Computed values

compound	symmetry	functional	result
Pb4MgS3Se2	I4mm	PET-OMat-S (machine-learned potential)	unit cell volume 535.6 Å³; number of formula units Z 2
BaZrV2O8	P-3m1	r2SCAN	unit cell volume 200.5 Å³; number of atoms in the cell 12
YCd2NbO6	R3	r2SCAN	volume of the unit cell (hexagonal axes, Z = 3) 396.6 Å³
PbCd2S3	P3m1	r2SCAN	unit-cell volume (Z = 1) 170.4 Å³
ZrMn2Cu3	P4/mmm	MACE-MPA-0 (machine-learned potential)	cell volume V 88.64 Å³; number of formula units Z 1; volume per atom 14.77 Å³
TlHgBr3	P4/mmm	r²SCAN+rVV10	cell volume V (5 atoms) 152.6 Å³
ZnFeF5·2H2O	Imma	r²SCAN+U	unit cell volume (52 atoms) 522.1 Å³
Ac3Si	P63/mmc	PBEsol	unit-cell volume (Z = 2) 259.9 Å³